{"compound": "La3ZnN", "space_group": "Pnma, No. 62", "method": "r2SCAN+rVV10", "remark": "metallic, and in good metals electrons carry most of the heat", "electronic thermal conductivity at 300 K from the Wiedemann–Franz law (PBEsol) [W/(m·K)]": 4.2, "bulk/shear modulus ratio": 2.37, "compressional wave velocity [km/s]": 4.00, "shear-wave speed c_s [km/s]": 2.08, "average sound velocity [km/s]": 2.33, "T_Debye [K]": 235, "κ_L,min [W/(m·K)]": 0.52}
{"compound": "Mg3FeAl9Si5", "space_group": "P-62m, No. 189", "method": "DFT-r2SCAN", "remark": "metallic, and in good metals electrons carry most of the heat", "electronic thermal conductivity from the Wiedemann–Franz law at 300 K [W/(m·K)]": 15, "bulk/shear modulus ratio": 1.69, "compressional wave velocity [km/s]": 7.49, "shear-wave speed c_s [km/s]": 4.31, "average sound velocity [km/s]": 4.79, "T_Debye [K]": 561, "κ_L,min [W/(m·K)]": 1.4}
{"compound": "NbCo2B4", "space_group": "Immm, No. 71", "method": "DFT-r2SCAN", "remark": "metallic, and in good metals electrons carry most of the heat", "electronic thermal conductivity from the Wiedemann–Franz law at 300 K [W/(m·K)]": 93, "bulk/shear modulus ratio": 1.45, "compressional wave velocity [km/s]": 9.02, "shear-wave speed c_s [km/s]": 5.40, "average sound velocity [km/s]": 5.98, "T_Debye [K]": 876, "κ_L,min [W/(m·K)]": 2.7}
{"compound": "Mo2RuAl", "space_group": "Immm, No. 71", "method": "DFT-r2SCAN", "remark": "metallic, and in good metals electrons carry most of the heat", "electronic thermal conductivity from the Wiedemann–Franz law at 300 K [W/(m·K)]": 63, "bulk/shear modulus ratio": 1.89, "compressional wave velocity [km/s]": 6.77, "shear-wave speed c_s [km/s]": 3.77, "average sound velocity [km/s]": 4.20, "T_Debye [K]": 513, "κ_L,min [W/(m·K)]": 1.3}